We ran DFT (PBE) on tetragonal Bi2CdS4 [I-42d] and found that its cell volume (Z = 4) is 756.8 Å³ and its volume per atom is 27.03 Å³. We ran MACE-MPA-0 (machine-learned potential) on cubic CdLaYAl [F-43m] and found that its cell volume V (Z = 4) is 433.0 Å³. When NaAuI6 [P-1] is calculated with r²SCAN+SOC, the unit-cell volume is 362.2 Å³ and the number of formula units Z is 1. We ran GFN1-xTB (tight binding) on hcp copper and found that its cell volume V is 27.97 Å³ and its number of atoms in the cell is 2. We ran PET-OMat-S (machine-learned potential) on tetragonal In2AlAsSb2 [I-4m2] and found that its unit cell volume is 384.3 Å³ and its number of atoms in the cell is 12. When YZr2Au3 [P4/mmm] is calculated with DFT (PBEsol), the cell volume V is 122.2 Å³, the number of formula units Z is 1 and the volume per atom is 20.36 Å³. When tetragonal RbGa3 [I-4m2] is calculated with r²SCAN+rVV10, the unit cell volume is 581.0 Å³ and the number of atoms in the cell is 24. We ran r²SCAN+SOC on Sc3Pt2Ga [P4/mmm] and found that its unit-cell volume (6 atoms) is 107.7 Å³ and its volume per atom is 17.95 Å³.